Computed values

At the r²SCAN level, tetragonal YZr₂Ga (P4/mmm, no. 123) shows a volume of the unit cell (4 atoms) of 88.48 Å³. At the PET-OMAD-S (machine-learned potential) level, lithium niobite (LiNbO₂) shows a volume of the unit cell (8 atoms) of 75.18 Å³ and a volume per atom of 9.397 Å³. At the GGA-PBEsol level, tetragonal KLaIrO₄ (I4mm, no. 107) shows a volume of the unit cell (14 atoms) of 190.8 Å³ and a volume per atom of 13.63 Å³. According to SCAN, tetragonal IrCoNiSi₆ (I4mm, no. 107) has a volume of the unit cell of 241.4 Å³, a number of atoms in the cell of 18 and a volume per atom of 13.41 Å³. At the GGA-PBEsol level, Cs2Hg3S4 (Ibam) shows a volume of the unit cell of 1034 Å³ and a number of atoms in the cell of 36. At the GGA-PBEsol level, zinc-blende InSb (F4̄3m, no. 216) shows a volume of the unit cell of 277.6 Å³ and a number of atoms in the cell of 8. At the PET-OMat-S (machine-learned potential) level, tetragonal PdNiSn (P4₂/mmc, no. 131) shows a volume of the unit cell of 105.7 Å³ and a number of formula units Z of 2. At the SevenNet-0 (machine-learned potential) level, 18R-ZnS (R3m) shows a volume of the unit cell (hexagonal axes) of 729.1 Å³ and a number of formula units Z of 18. According to vdW-DF2, RbInSe (Cmcm) has a volume of the unit cell (Z = 4) of 472.2 Å³. At the PET-MAD-S 1.6 (machine-learned potential) level, C15 HfZn₂ shows a volume of the unit cell (24 atoms) of 382.6 Å³ and a volume per atom of 15.94 Å³. At the SevenNet-0 (machine-learned potential) level, orthorhombic Ni₂CuSn (Ama2, no. 40) shows a volume of the unit cell (Z = 4) of 212.8 Å³ and a volume per atom of 13.30 Å³. At the AM05 level, monoclinic GaAl₂InPAs₃ (Pm, no. 6) shows a volume of the unit cell of 187.8 Å³ and a number of atoms in the cell of 8.